Simulation summary

CuRaSF (P4/nmm) | r2SCAN | nearest-neighbour bond length d(Cu–S) 2.44 Å | nearest-neighbour bond length d(Ra–F) 2.69 Å
In₂HgIBr (C2/m) | r2SCAN+rVV10 | nearest-neighbour bond length d(In–Br) 2.88 Å | nearest-neighbour spacing d(Hg–Hg) 3.02 Å | nearest-neighbour bond length d(Hg–In) 3.11 Å | nearest-neighbour bond length d(In–I) 3.16 Å
MnCaTlBr₅ (C2/c) | r2SCAN+U+rVV10 | nearest-neighbour bond length d(Mn–Br) 2.51 Å | nearest-neighbour bond length d(Ca–Br) 2.78 Å | nearest-neighbour bond length d(Tl–Br) 3.19 Å
Al₂Cu₂PtIrTi₂ (P-4m2) | r2SCAN | nearest-neighbour bond length d(Ti–Cu) 2.62 Å | nearest-neighbour bond length d(Ti–Ir) 2.62 Å | nearest-neighbour bond length d(Cu–Al) 2.63 Å | nearest-neighbour bond length d(Ir–Al) 2.63 Å | nearest-neighbour bond length d(Pt–Al) 2.64 Å
CuRhBr6 (C2/m) | r2SCAN+rVV10 | nearest-neighbour bond length d(Cu–Br) 2.40 Å | nearest-neighbour bond length d(Rh–Br) 2.45 Å
GaCu₄Ni₁₅ (P4/mmm) | r2SCAN | nearest-neighbour bond length d(Ni–Cu) 2.47 Å | nearest-neighbour spacing d(Ni–Ni) 2.47 Å | nearest-neighbour bond length d(Ni–Ga) 2.48 Å
Rb₃N₂F₉ (P321) | r2SCAN+rVV10 | nearest-neighbour bond length d(N–F) 1.40 Å | nearest-neighbour bond length d(Rb–F) 2.59 Å
HgCuCs₂Br₆ (I4/mmm) | r2SCAN+U+rVV10 | nearest-neighbour bond length d(Cu–Br) 2.43 Å | nearest-neighbour bond length d(Hg–Br) 2.50 Å | nearest-neighbour bond length d(Cs–Br) 3.86 Å
Rb2TiP2 (Ibam) | r2SCAN+rVV10 | nearest-neighbour bond length d(Ti–P) 2.39 Å | nearest-neighbour bond length d(Rb–P) 3.41 Å